{"formula": "NbTi5C6", "sg": "P-3m1", "case": "under uniaxial strain of +3% in the [0001] direction", "xc": "r2SCAN+SOC", "electronic DOS in a window of about ±0.4 eV centered on the Fermi energy [states/eV per atom]": 0.209, "total energy per atom referenced to zero strain [meV atom⁻¹]": 13.75, "uniaxial stress (tension positive) [GPa]": 14.04}
{"formula": "barium tritelluride", "sg": "C2/m", "xc": "r2SCAN+D3(BJ)", "average volume per atom [Å³ per atom]": 37}
{"formula": "Cu3TaTe4", "sg": "P-43m", "case": "Te vacancy, in the growth that favours it most", "xc": "r2SCAN+rVV10 with HSE06 band edges", "E_form (EF at midgap) [eV]": 3.26}
{"formula": "MgZrO3", "sg": "R-3", "xc": "HSE", "calculated bandgap energy [eV]": 6.2}
{"formula": "Rh13Pt3", "sg": "Amm2", "xc": "r²SCAN", "average volume per atom [Å³ per atom]": 14}
{"formula": "YPuO4", "sg": "P4/mmm", "xc": "r²SCAN", "size of the spin moment per plutonium atom with spin-orbit interaction included [Bohr magnetons]": 2.75, "spin contribution to the total magnetic moment with SOC [μB per formula unit]": 2.86}
{"formula": "Cu2MgSiS4", "sg": "I-42m", "case": "conduction electrons", "xc": "HSE06 with spin–orbit coupling", "maximum PF/τ at 300 K [×10¹⁰ W/(m K² s)]": 14, "maximum PF/τ at 600 K [×10¹⁰ W/(m K² s)]": 43, "maximum PF/τ at 900 K [×10¹⁰ W/(m K² s)]": 73}
{"formula": "YFeF6", "sg": "C2/m", "case": "(100) surface, 5.2 Å film", "xc": "GGA-PBEsol", "specific surface energy [J m-2]": 0.7}
{"formula": "RbPbBr2Cl", "sg": "I4/mcm", "xc": "r2SCAN shifted to the HSE06 gap with spin–orbit coupling", "long-wavelength limit of the optical refractive index n∞": 2.04, "high-frequency dielectric constant": 4.15, "index of refraction n for 589 nm light": 2.22, "long-wavelength birefringence": 0.060, "optical birefringence at 589 nm": 0.093, "lowest photon energy with direct absorption coefficient α_dir ≥ 1 μm⁻¹ [eV]": 1.78}
{"formula": "Cs3KTl2H6", "sg": "P-3m1", "xc": "r2SCAN+rVV10", "Tl 6p orbital occupancy per atom": 1.9, "centroid of the occupied Tl 6p PDOS (E_VBM = 0) [eV]": -1.62, "H 1s orbital occupancy per atom": 1.3, "centroid of the occupied H 1s PDOS (E_VBM = 0) [eV]": -2.57}
{"formula": "Rh4AuMg3", "sg": "I41/amd", "case": "under 10 GPa", "xc": "r²SCAN", "electronic DOS in a window of about ±0.4 eV centered on the Fermi energy [states/eV per atom]": 0.748}
{"formula": "CdHg2S3 (010) surface", "sg": "Cc", "case": "t_film = 6.2 Å", "xc": "HSE", "specific surface energy [J m-2]": 0.3}
{"formula": "Hf2NiPd3Al2", "sg": "P3m1", "xc": "r²SCAN", "average volume of hafnium atoms by Bader partitioning [Å3]": 13.9, "average volume of nickel atoms by Bader partitioning [Å3]": 17.9, "average volume of palladium atoms by Bader partitioning [Å3]": 22.6, "average volume of aluminum atoms by Bader partitioning [Å3]": 8.1}
{"formula": "Nb3Ni3Rh2", "sg": "Pmmm", "xc": "r²SCAN", "Fermi-level DOS projected onto Nb 4d orbitals (per eV per Nb atom)": 0.87, "Fermi-level DOS projected onto Ni 3d orbitals (per eV per Ni atom)": 0.71, "Fermi-level DOS projected onto Rh 4d orbitals (per eV per Rh atom)": 0.59}
{"formula": "HfNiAl2", "sg": "Cmcm", "xc": "r²SCAN", "EFG Vzz (Hf) [×10²¹ V/m²]": -15.1, "asymmetry parameter of the electric field gradient at Hf": 0.40, "Hf NQCC (absolute value) [MHz]": 1227, "max. NQR freq. (Hf) [MHz]": 259, "EFG Vzz (Ni) [×10²¹ V/m²]": 3.84, "asymmetry parameter of the electric field gradient at Ni": 0.40}
{"formula": "AuCu3-type LuPd3", "xc": "r²SCAN", "EFG Vzz (Lu) [×10²¹ V/m²]": 0.00, "EFG Vzz (Pd) [×10²¹ V/m²]": -9.03, "asymmetry parameter of the electric field gradient at Pd": 0.00, "Pd NQCC (absolute value) [MHz]": 144, "max. NQR freq. (Pd) [MHz]": 43.3}
{"formula": "Hg3CdS4", "sg": "Pmn21", "xc": "r2SCAN+rVV10", "mean phonon frequency [1/cm]": 154, "ΘD from the first moment of the phonon DOS [K]": 295, "width of the widest forbidden frequency range between phonon bands [1/cm]": 76, "zero-point energy (ZPE) [meV atom⁻¹]": 28.6, "gravimetric heat capacity at constant volume (298 K) [J/g·K]": 0.222}
{"formula": "Hf2Ta4C3P3", "sg": "C2/c", "xc": "r²SCAN", "centroid of the occupied P 3p PDOS (EF = 0) [eV]": -4.28}
{"formula": "NaHgBiS4", "sg": "I-4", "xc": "r2SCAN+SOC", "E_form [eV/atom]": -0.3}
{"formula": "SrLaSn2", "sg": "P4/mmm", "xc": "r²SCAN", "EFG Vzz (Sr) [×10²¹ V/m²]": -3.45, "asymmetry parameter of the electric field gradient at Sr": 0.00, "Sr NQCC (absolute value) [MHz]": 25.5, "max. NQR freq. (Sr) [MHz]": 4.25, "EFG Vzz (La) [×10²¹ V/m²]": -5.55, "asymmetry parameter of the electric field gradient at La": 0.00}
{"formula": "cristobalite-type BAsO4", "sg": "I-4", "case": "O vacancy", "xc": "r2SCAN with HSE06 band edges", "remark": "further charges may be stable", "(+2/+1) defect level below the bottom of the conduction band [eV]": 4.73, "(+1/0) defect level above the top of the valence band [eV]": 2.24, "(+1/0) defect level below the bottom of the conduction band [eV]": 4.62}
{"formula": "YSc3O6", "sg": "P21/m", "xc": "r²SCAN", "bulk modulus K [GPa]": 182}
{"formula": "Sr2PdSn6", "sg": "P-3m1", "xc": "r²SCAN", "reflectance at 450 nm [%]": 65, "reflectance at 550 nm [%]": 62, "reflectance at 633 nm [%]": 61, "reflectance at 650 nm [%]": 60}
{"formula": "Tl2Cu2HfSe4 (010) surface", "sg": "C2/m", "case": "t_film = 5.8 Å", "xc": "GGA-PBEsol", "E_vac − E_VBM [eV]": 4.4}